- LiCoCrF6 (space group P-31c): PBE+U unit-cell volume 200.3 Å³, number of formula units Z 2
- Hf2Nb7 (space group C2/m): DFT-r2SCAN unit-cell volume 339.4 Å³, number of formula units Z 2, volume per atom 18.86 Å³
- PbZn3Hg2S5Se (space group Cm, monoclinic): DFT-HSE06 cell volume V (Z = 2) 576.8 Å³
- cubic zinc sulfide: DFT-r2SCAN conventional cell volume 156.4 Å³, number of atoms in the cell 8
- In5N2As2Sb (space group R3m, rhombohedral): HISS conventional cell volume (hexagonal axes) 701.6 Å³, number of formula units Z 3, volume per atom 23.39 Å³
- Cs2TlAgF6 (space group Fm-3m): DFT-r2SCAN unit cell volume 768.4 Å³, number of atoms in the cell 40
- MoWS2Se2 (space group Cm): HSE06+D3(BJ) volume of the conventional unit cell 213.5 Å³, number of atoms in the cell 12
- scheelite-type lead tungstate: DFT-PBEsol unit cell volume 355.6 Å³, number of formula units Z 4, volume per atom 14.82 Å³
- ordered Sn0.25Ge0.75 (space group P-4m2, tetragonal): DFT-PBE unit-cell volume 107.4 Å³, number of atoms in the cell 4
- HfFe3Zn9 (space group C2/m): DFT-r2SCAN volume of the unit cell 367.1 Å³, number of atoms in the cell 26
- rhombohedral KNbO3 (space group R3m): DFT-PBE unit cell volume (hexagonal axes, 15 atoms) 202.2 Å³
- KGaSb4 (space group Pnma, orthorhombic): r2SCAN+rVV10 conventional cell volume 778.6 Å³, number of formula units Z 4, volume per atom 32.44 Å³